{"formula": "HgZn5S6", "sg": "Pm", "xc": "DFT (LDA)", "volume of the unit cell [Å³]": 239.4, "number of formula units Z": 1}
{"formula": "ZnK6Se4", "sg": "P63mc, No. 186", "xc": "DFT (r2SCAN)", "volume of the unit cell [Å³]": 710.6, "number of formula units Z": 2}
{"formula": "Cu3Au-type Pt3V", "xc": "BEEF-vdW", "volume of the unit cell (4 atoms) [Å³]": 60.98}
{"formula": "Sn2Pt2S7Te", "sg": "Cm", "xc": "hybrid DFT (HSE06)", "volume of the unit cell (24 atoms) [Å³]": 555.4}
{"formula": "MgRbBr3", "sg": "P63/mmc, No. 194", "xc": "r2SCAN+rVV10", "volume of the unit cell (Z = 2) [Å³]": 304.0}
{"formula": "GaB2P3", "sg": "P3m1, No. 156", "xc": "DFT (r2SCAN)", "volume of the unit cell [Å³]": 86.05, "number of atoms in the cell": 6}
{"formula": "CuLuSSe", "sg": "P3m1, No. 156", "xc": "DFT (r2SCAN)", "volume of the unit cell [Å³]": 84.08, "number of atoms in the cell": 4}
{"formula": "Te3MoO12", "sg": "R-3, No. 148", "xc": "PET-OMAD-S (machine-learned potential)", "volume of the unit cell (hexagonal axes, Z = 3) [Å³]": 614.1}
{"formula": "In2Pd2ZnAu", "sg": "Cm, No. 8", "xc": "PET-MAD-S 1.6 (machine-learned potential)", "volume of the unit cell [Å³]": 205.8, "number of formula units Z": 2}
{"formula": "VAu4", "sg": "I4/m", "xc": "DFT-PBEsol", "remark": "not the ground state", "volume of the unit cell [Å³]": 163.0, "number of atoms in the cell": 10, "volume per atom [Å³]": 16.30}
{"formula": "Co4NbTa", "sg": "F-43m, No. 216", "xc": "DFT (r2SCAN)", "volume of the unit cell [Å³]": 296.6, "number of formula units Z": 4, "volume per atom [Å³]": 12.36}
{"formula": "PbHgAg2S2Te2", "sg": "Aem2, No. 39", "xc": "MS0", "volume of the unit cell (32 atoms) [Å³]": 940.7}